Simulation summary

HSEsol run on ZrNi2P2 (I4/mmm) finished: lowest optical phonon at the zone centre (negative if imaginary) = 163.6 cm⁻¹
r2SCAN run on ilmenite-type NaNbO3 finished: lowest optical phonon at the zone centre (negative if imaginary) = 165.6 cm⁻¹, mean lattice thermal conductivity at 300 K = 5.090 W/(m K), lattice thermal conductivity across the c axis at 300 K = 6.138 W/(m K), lattice thermal conductivity along the c axis at 300 K = 2.993 W/(m K), mean lattice thermal conductivity at 300 K with a single isotope of each element = 5.091 W/(m K)
r2SCAN run on Mn3Rh4Ge (I4/mmm) finished: energy of formation = -0.54 eV/atom
r2SCAN run on Lu6WO12 (R-3) finished: hole mass (in the ab plane) = 2.9 m_e, hole mass (along c) = 8.2 m_e
r²SCANh run on Ag16HfSi7S24 (P1) finished: energy of formation = -0.54 eV/atom
r²SCAN+rVV10 run on K4Y3USe8 (R-3m) finished: mean Bader charge (K) = 0.80 e, mean Bader charge (Y) = 1.97 e, mean Bader charge (U) = 1.86 e, mean Bader charge (Se) = -1.37 e
r2SCAN run on Co3Cu2Al8(110) surface (Cmmm), 19.6 Å film finished: surface energy = 1.54 J/m2
r2SCAN run on Tl3AgCr4O14 (C2/c) finished: field gradient Vzz (Ag) = -3.15 ×10²¹ V/m², field gradient's asymmetry (Ag) = 0.33
r2SCAN run on Ca2Pd2AgAu5 (P4/mbm) finished: states at the Fermi level = 0.25 per eV per atom
r2SCAN run on Y2PSe (R-3m) finished: states at the Fermi level = 0.33 per eV per atom
r²SCAN+U run on Li3WF7 (R3m) finished: mean electron mass = 2.50 m_e
r²SCAN+rVV10 run on NiTeSe (Cm) (remark: elastically unstable) finished: elastic constant (C46) = 5.9 GPa